monoclinic Si₂Se₃O (C2) was studied in rSCAN (remark: doubtful: it includes the strain energy of another functional's geometry), where its ΔE_mix vs. I4̄2d SiO₂ and I4̄2d SiSe₂ equals 111.4 meV per atom.

Ba3Ir(CN)3 (P63/m) was studied in r2SCAN + spin-orbit coupling (remark: The undoped crystal's own electrons and holes change the coefficient by 10 μV/K or more up to 10¹⁸ per cm³ at 600 K and up to 10¹⁹ at 900 K, and the second set's often at heavier doping and lower temperature too. Those values, of which some even have their sign reversed, hang on the gap, and on giving electrons and holes the same relaxation time. r2SCAN usually makes a gap too narrow. HSE06 gives these bands a gap of 1.15 eV), where its a-axis Seebeck coefficient αa (undoped, T = 600 K) equals -516 μV/K, its a-axis Seebeck coefficient αa (undoped, T = 900 K) equals -392 μV/K, its intrinsic Seebeck coefficient along the c axis at 600 K equals 299 μV/K and its intrinsic Seebeck coefficient along the c axis at 900 K equals 227 μV/K.

The (110) surface of CaAuAgIn (F-43m) (4.9 Å film) was studied in r2SCAN meta-GGA, where its average nearest-neighbor distance equals 2.872 angstrom, its film thickness measured between the outermost atomic centers equals 2.987 angstrom and its shortest interatomic contact equals 2.810 angstrom.

P-type conduction in orthorhombic MgSrBaAsP (Cmc2₁) was studied in HSE06 + spin-orbit coupling, where its 900 K Seebeck coefficient when doped to 1e+18 carriers per cubic centimeter equals 668 μV/K, its 900 K Seebeck coefficient when doped to 1e+19 carriers per cubic centimeter equals 471 μV/K, its 900 K Seebeck coefficient when doped to 1e+20 carriers per cubic centimeter equals 282 μV/K and its 900 K Seebeck coefficient when doped to 1e+21 carriers per cubic centimeter equals 122 μV/K.

Within r2SCAN meta-GGA, monoclinic Zr₂InTl₃O₁₀ (P2₁/m) (remark: no self-trapped carrier was found) is found to have a self-trapping energy of the electron polaron of 0.00 eV.

GeSnO4 (Cc) was studied in HSE06+BSE, where its binding energy Eb of the lowest-energy direct exciton equals 0.997 eV and its BSE refractive index at 589 nm equals 1.831.

Within r2SCAN+U, CaNi2O4 (P-1) is found to have a Néel temperature of 14 K, a T_MFA of 35 K, a Weiss constant θ of -4.7 K, a magnon band width of 28 meV and a maximum magnon velocity of 4.6 km/s.

monoclinic Ta₆S was studied in r2SCAN meta-GGA, where its DOS at the Fermi level equals 0.55 per eV per atom.

Within r2SCAN+rVV10, orthorhombic MgSrBaP₂ (Cmc2₁) is found to have an electron effective mass me* along the a direction of 0.29 mₑ, a b-axis electron effective mass of 0.89 mₑ and an electron effective mass me* along the c direction of 1.1 mₑ.

Within WC, Sn5C3Ge2 (P3m1) (+2.25% shear strain between [1-100] and [11-20]) (remark: doubtful) is found to have a D(E) averaged from about 0.2 eV below to about 0.2 eV above EF of 0.176 states/eV per atom.

The 119Sn Mössbauer spectrum of Ba2Ag15Sn2 (R-3m) was studied in r2SCAN meta-GGA, where its Sn isomer shift relative to CaSnO₃ or SnO₂ equals 2.27 mm/s, its quadrupolar splitting for Sn equals 1.12 mm/s, its Sn-site Vzz equals -13.5 ×10²¹ V/m² and its asymmetry parameter η of the Sn EFG tensor equals 0.00.

orthorhombic InLa₂Si (Amm2) was studied in r2SCAN meta-GGA, where its NN Si–Si separation equals 2.51 angstrom, its NN In–In separation equals 2.84 angstrom, its shortest La–Si bond length equals 3.17 angstrom and its shortest La–In bond length equals 3.26 angstrom.

Within r2SCAN meta-GGA, hexagonal ZnNiBaH₆ (P6̄m2) is found to have a lowest zone-center optical phonon frequency (negative if imaginary) of 105.6 1/cm.

Within r2SCAN + spin-orbit coupling, p-type conduction in monoclinic AlK₃O₃ (C2/m) (remark: The holes are so heavy that they may hop rather than move in bands, which the calculation assumes) is found to have a maximum PF/τ at room temperature of 5.1 ×10¹⁰ W/(m K² s), a maximum PF/τ at 600 K of 5.1 ×10¹⁰ W/(m K² s) and a maximum PF/τ at 900 K of 4.6 ×10¹⁰ W/(m K² s).

orthorhombic GaRu₃Mn₂ (Cmmm) was studied in r2SCAN meta-GGA, where its N_3d(EF) of Mn in states/(eV·Mn atom) equals 0.46, its N_4d(EF) of Ru in states/(eV·Ru atom) equals 0.90, its N_4s(EF) of Ga in states/(eV·Ga atom) equals 0.027 and its N_4p(EF) of Ga in states/(eV·Ga atom) equals 0.15.

D022 TaAl3 (I4/mmm) (-0.5% biaxial strain in the (100) plane) was studied in PET-OMat-S (machine-learned potential), where its lowest zone-center optical phonon frequency (negative if imaginary) equals 168.1 1/cm.

Within r2SCAN meta-GGA, orthorhombic RuBiO₄ (Cmcm) is found to have a density-of-states mass of conduction electrons of 7.8 mₑ, a Nc at room temperature of 5.5e+20 cm^-3, an energy distance to the next-lowest conduction band with the same spin orientation of 0.00 eV, an effective hole mass of 3.0 mₑ, a DOS effective mass m*_DOS (holes) of 8.3 mₑ and an effective DOS Nv (T = 300 K) of 6e+20 cm^-3.

Within r2SCAN meta-GGA, orthorhombic ZnCaBaF₆ (Imma) is found to have a Ba-site Vzz of -14.6 ×10²¹ V/m², an asymmetry parameter η of the Ba EFG tensor of 0.33, a modulus of the barium nuclear quadrupole coupling e²Qq/h of 83.4 MHz, a frequency of the uppermost Ba NQR line of 42.4 MHz, a Ca-site Vzz of -1.89 ×10²¹ V/m² and an asymmetry parameter η of the Ca EFG tensor of 0.30.

Within r2SCAN meta-GGA, tetragonal ZnMg₂SrSi (I4mm) is found to have an average Bader volume of Sr of 20.4 Å3, an average Bader volume of Mg of 8.8 Å3, an average Bader volume of Zn of 37.0 Å3 and an average Bader volume of Si of 40.6 Å3.

Within r2SCAN+rVV10, triclinic Np₃O₈F₂ (P1̄) is found to have a shortest Np–O bond length of 1.76 angstrom and a shortest Np–F bond length of 2.25 angstrom.

N-type conduction in triclinic tungsten trioxide was studied in r2SCAN + spin-orbit coupling, where its 300 K Seebeck coefficient when doped to 1e+18 carriers per cubic centimeter equals -564 μV/K, its 300 K Seebeck coefficient when doped to 1e+19 carriers per cubic centimeter equals -366 μV/K, its 300 K Seebeck coefficient when doped to 1e+20 carriers per cubic centimeter equals -169 μV/K and its 300 K Seebeck coefficient when doped to 1e+21 carriers per cubic centimeter equals -29 μV/K.

cubic Zn₅Sc (F4̄3m) was studied in GGA-PBEsol, where its D(E) averaged from about 0.2 eV below to about 0.2 eV above EF equals 0.426 states/eV per atom, its stiffness matrix element C11 equals 80.19 GPa, its stiffness matrix element C12 equals 92.67 GPa and its stiffness matrix element C44 equals 40.95 GPa.

Within r2SCAN with HSE06 band edges, the Cl_S defect in 3R beta-copper(I) thiocyanate (reservoirs: phases into which the host would decompose) is found to have a formation energy at the VBM for charge state +1 of 1.80 eV, a formation energy at the VBM for charge state 0 of 1.13 eV and a formation energy at the VBM for charge state -1 of 1.89 eV.

Within r2SCAN meta-GGA, scheelite lutetium niobate (I4₁/a) is found to have an avg. on-site spring constant k of Lu of 210 N/m, an avg. on-site spring constant k of Nb of 611 N/m and an avg. on-site spring constant k of O of 228 N/m.